DFT results

We ran PBEsol+DMFT at 600 K, paramagnetic on MnNbBr$_{6}$ in No. 146 (double counting: following, kelvin: 600) and found that its DMFT band gap in the paramagnetic phase is 0.0 eV, its largest long-lived local moment along one axis in paramagnetic DMFT is 4.8 Bohr magnetons and its largest equal-time local moment along one axis in DMFT is 4.84 Bohr magnetons.

We ran PBEsol+DMFT at 600 K, paramagnetic on Y$_{2}$Mn$_{2}$O$_{5}$ in No. 12 (double counting: following, kelvin: 600) and found that its DMFT band gap in the paramagnetic phase is 3.9 eV, its largest long-lived local moment along one axis in paramagnetic DMFT is 4.8 Bohr magnetons and its largest equal-time local moment along one axis in DMFT is 4.85 Bohr magnetons.

When CoO in P63/mmc (double counting: following, kelvin: 600) is calculated with PBEsol+DMFT at 600 K, paramagnetic, the DMFT band gap in the paramagnetic phase is 3.4 eV, the largest long-lived local moment along one axis in paramagnetic DMFT is 2.9 Bohr magnetons and the largest equal-time local moment along one axis in DMFT is 2.89 Bohr magnetons.

We ran PBEsol+DMFT at 600 K, paramagnetic on KNa$_{2}$Ni$_{3}$O$_{6}$ in No. 12 (double counting: following, kelvin: 600) and found that its DMFT band gap in the paramagnetic phase is 0.2 eV, its largest long-lived local moment along one axis in paramagnetic DMFT is 1.0 Bohr magnetons and its largest equal-time local moment along one axis in DMFT is 1.36 Bohr magnetons.

We ran PBEsol+DMFT at 600 K, paramagnetic on La$_{2}$FeO$_{2}$S$_{2}$ in No. 72 (double counting: following, kelvin: 600) and found that its DMFT band gap in the paramagnetic phase is 1.2 eV, its largest long-lived local moment along one axis in paramagnetic DMFT is 3.7 Bohr magnetons and its largest equal-time local moment along one axis in DMFT is 3.74 Bohr magnetons.

We ran PBEsol+DMFT at 600 K, paramagnetic on NiO(OH) in P21 (double counting: following, kelvin: 600) and found that its DMFT band gap in the paramagnetic phase is 0.0 eV, its largest long-lived local moment along one axis in paramagnetic DMFT is 1.0 Bohr magnetons and its largest equal-time local moment along one axis in DMFT is 1.38 Bohr magnetons. When NiO(OH) (phase not stated) is measured, the optical gap is 1.75 eV (approximate, n-type, charged electrode material, optical absorption).

We ran PBEsol+DMFT at 600 K, paramagnetic on K$_{2}$MnCl$_{5}$ in No. 123 (double counting: following, kelvin: 600) and found that its DMFT band gap in the paramagnetic phase is 0.0 eV, its largest long-lived local moment along one axis in paramagnetic DMFT is 4.1 Bohr magnetons and its largest equal-time local moment along one axis in DMFT is 4.15 Bohr magnetons.

When LiVO2 in I41/amd (double counting: following, kelvin: 600) is calculated with PBEsol+DMFT at 600 K, paramagnetic, the DMFT band gap in the paramagnetic phase is 0.0 eV, the largest long-lived local moment along one axis in paramagnetic DMFT is 1.8 Bohr magnetons and the largest equal-time local moment along one axis in DMFT is 2.12 Bohr magnetons.